Calculated properties

1. RaRhF6 (R-3m): r2SCAN energy above the convex hull 0.0 meV atom⁻¹, energy of cohesion 4.26 eV per atom, crystallographic density Dx 5.99 g cm⁻³, SOC-corrected formation energy -2.737 eV per atom
2. B4As3S4 (P-3), interstitial H: the study of a defect in HSE06 (with r²SCAN+rVV10's lattice and size correction) HSE06 donor ionization energy 0.94 eV, HSE06 acceptor ionisation energy of the defect, measured from the top of the valence band 1.10 eV, deepest defect transition level measured from the nearer of the VBM and CBM (HSE06) 0.94 eV, HSE06 ΔE_form(H_i, q = +1) at the top of the valence band with the chemical potential taken from H2 gas 0.98 eV
3. gallium nitride (GaN), (Li_Ga + Li_Ga) complex: HSE06 (remark: Li_Ga–Li_Ga(-4) may not be converged) spin magnetic moment in the -4 charge state 0 Bohr magnetons
4. vertical TiNBr/MoSe2 heterostructure of monolayers: r²SCAN+rVV10 with HSE06 band edges (remark: unreliable, as it has next to no gap) ΔEc (TiNBr relative to MoSe2) -1.531 eV
5. Ca3Ga2N4 (C2/c), free holes: r²SCAN+SOC Seebeck coefficient at 600 K and a carrier concentration of 1e+18 cm⁻³ 597 μV K⁻¹, Seebeck coefficient at 600 K and a carrier concentration of 1e+19 cm⁻³ 400 μV K⁻¹, Seebeck coefficient at 600 K and a carrier concentration of 1e+20 cm⁻³ 217 μV K⁻¹, Seebeck coefficient at 600 K and a carrier concentration of 1e+21 cm⁻³ 104 μV K⁻¹
6. Ni2MnPtO8 (P2/m): r²SCAN+U mean phonon frequency 389 cm-1, TD derived from the average phonon frequency 746 K, largest phonon DOS gap 14 cm-1, ZPE 72.3 meV atom⁻¹, constant-volume specific heat (Cv, 298 K) 0.445 J/(g K)
7. Na2MnGe2S6 (Cc): HSE06 theoretical Eg 3.20 eV
8. FeRh2IrO8 (Cmmm): r²SCAN+U magnetic moment per atom 0.00 μB/atom
9. rock-salt silver chloride (Fm-3m): PBE0 enthalpy of formation -0.61 eV per atom; vs observed: formation enthalpy -127 kJ/mol (cubic, 293 K)
10. La2Pd4Ge3As (P4mm): r2SCAN electron occupation of the 4p subshell per arsenic atom 3.6, band center ε_4p − EF of occupied As states -3.83 eV
11. Ba4Sr15La (P4/mmm): r2SCAN N_5d(EF) of Ba in states/(eV·Ba atom) 0.87, N_4d(EF) of Sr in states/(eV·Sr atom) 0.64, N_5d(EF) of La in states/(eV·La atom) 2.16, N_4f(EF) of La in states/(eV·La atom) 0.057
12. NaLi4TaO5 (C2/m): r2SCAN energy above the convex hull 33 meV atom⁻¹, energy of cohesion 5.13 eV per atom, crystallographic density Dx 4.54 g cm⁻³, SOC-corrected formation energy -2.444 eV per atom
13. RbBiCr4O14 (P2_1/c), Bi_Rb, in equilibrium with the phases into which the crystal would decompose: r²SCAN with HSE06 band edges (remark: further charges may be stable) ΔEf(q = +2) with the Fermi energy at the VBM -3.02 eV, ΔEf(q = +1) with the Fermi energy at the VBM -0.81 eV
14. Fe2Co2Ni3Pd3 (Pm), 1 + 1 superlattice: PBEsol magnetic moment per atom 1.20 μB/atom
15. MgSn2GeO4 (I4mm): optB88-vdW electron band mass 0.39 m₀
16. titanium pyroarsenate (TiAs2O7) (C2/c), Al_Ti: r²SCAN with HSE06 band edges (remark: further charges may be stable) zero-phonon energy for electron capture at a centre of charge 0 3.35 eV, structural relaxation energy after a defect of charge 0 captures an electron 1.23 eV, mean phonon energy ħω for electron capture at q = 0 71 meV, lower bound on the Huang–Rhys factor S for electron capture in charge state 0 17.3, classical CC-diagram barrier to nonradiative electron trapping by a defect of charge 0 0.92 eV, luminescence band maximum for radiative capture of an electron by the defect with charge 0 2.13 eV
17. Rb2PdRh2S4 (Fmmm): r2SCAN enthalpy of formation -0.82 eV per atom
18. Cs2NiO3 (Cmcm): r2SCAN enthalpy of formation -1.21 eV per atom
19. Yb2Ni21B6 (Fm-3m): r2SCAN average Bader volume of Yb 12.7 Å³, average Bader volume of Ni 10.7 Å³, average Bader volume of B 7.3 Å³
20. Ba2Pd3PtGa4 (P-4m2): r2SCAN optical dielectric constant (real part, 633 nm) -9.8, imaginary part of the dielectric function at 633 nm 11
21. ScCoB4 (Pbam): PBEsol room-temperature resistivity 34.0 μΩ cm
22. SrPbCl2F2 (P4mm): HSE06 enthalpy of formation -2.63 eV per atom
23. La2GaAl2 (C2/m): r2SCAN resistivity–mean free path product along the worst axis 33.8 ×10⁻¹⁶ Ω m²
24. BaCa3Se4 (Cmmm): r2SCAN mean atomic volume 28.8 Å³ per atom